{"formula": "ZrPO3N", "sg": "C2/m", "xc": "r2SCAN+D4", "cell volume V [Å³]": 259.2, "number of formula units Z": 4}
{"formula": "P2 Se5", "sg": "P2_1/c", "xc": "r²SCAN", "cell volume V (Z = 4) [Å³]": 814.8, "volume per atom [Å³]": 29.10}
{"formula": "Ru1 Ta2 W2", "sg": "C2/m", "xc": "r²SCAN", "cell volume V [Å³]": 161.8, "number of formula units Z": 2}
{"formula": "Fr2 O3 Po1", "sg": "P-1", "xc": "r²SCAN", "cell volume V [Å³]": 317.5, "number of atoms in the cell": 12}
{"formula": "Mo2 Ni1 Ti3", "sg": "P4/mmm", "xc": "HSE", "cell volume V (6 atoms) [Å³]": 89.29, "volume per atom [Å³]": 14.88}
{"formula": "Cd1 Ga2 P4 Sn1", "sg": "I-4", "xc": "r2SCAN+rVV10", "cell volume V (16 atoms) [Å³]": 359.2}
{"formula": "CoSb3", "sg": "Im-3", "xc": "GGA-PBE", "cell volume V (Z = 8) [Å³]": 758.4}
{"formula": "S1 Se1 Zr1", "sg": "P3m1", "xc": "rev-vdW-DF2", "cell volume V (3 atoms) [Å³]": 71.32}
{"formula": "AuPd2In", "sg": "P4/mmm", "xc": "LDA", "cell volume V (4 atoms) [Å³]": 63.59}
{"formula": "Bi2 Cd1 Cu2 O8 Sr2", "sg": "I4/mmm", "xc": "LDA", "cell volume V [Å³]": 405.5, "number of formula units Z": 2, "volume per atom [Å³]": 13.52}
{"formula": "La1 P1 Rh1", "sg": "I-4m2", "xc": "GGA-PBE", "cell volume V [Å³]": 249.2, "number of atoms in the cell": 12}
{"formula": "Ge1 Sc4 Te3", "sg": "Pm-3m", "xc": "LAK", "cell volume V (8 atoms) [Å³]": 202.1}
{"formula": "cubic perovskite NaTaO3", "xc": "GGA-PBE", "cell volume V [Å³]": 62.88, "number of atoms in the cell": 5, "volume per atom [Å³]": 12.58}
{"formula": "Se4 Ta5", "sg": "I4/m", "xc": "r²SCAN", "cell volume V (Z = 2) [Å³]": 334.4}
{"formula": "Ag1 F4 Li1", "sg": "Pbcm", "xc": "r²SCAN", "cell volume V (Z = 4) [Å³]": 284.6}
{"formula": "hcp In", "xc": "GGA-PBEsol", "cell volume V [Å³]": 51.45, "number of atoms in the cell": 2}
{"formula": "Ga1 N6 Sc4 Y1", "sg": "P2/m", "xc": "PET-MAD-S 1.6 (machine-learned potential)", "cell volume V (12 atoms) [Å³]": 139.3, "volume per atom [Å³]": 11.61}
{"formula": "rock-salt LaN", "sg": "Fm-3m", "xc": "GGA-PBEsol", "cell volume V (Z = 4) [Å³]": 144.5}
{"formula": "rocksalt RbH", "sg": "Fm-3m", "xc": "r2SCAN+D4", "cell volume V (Z = 4) [Å³]": 211.4}
{"formula": "La4Ni3PtZn2", "sg": "Cm", "xc": "r²SCAN", "cell volume V (Z = 2) [Å³]": 420.5}
{"formula": "Ga2 I6 Sn1", "sg": "R3", "xc": "HSE06+D3", "cell volume V (hexagonal axes) [Å³]": 1158, "number of formula units Z": 3, "volume per atom [Å³]": 42.89}
{"formula": "Cr6GaP", "sg": "Pm-3", "xc": "HSEsol", "cell volume V (Z = 1) [Å³]": 86.69}
{"formula": "Pb1 Se1 Sn1 Te1", "sg": "C2/m", "xc": "r²SCAN", "cell volume V [Å³]": 493.8, "number of atoms in the cell": 16}
{"formula": "Pt1 Ru1", "sg": "Pmmn", "xc": "HSE", "cell volume V [Å³]": 56.58, "number of atoms in the cell": 4}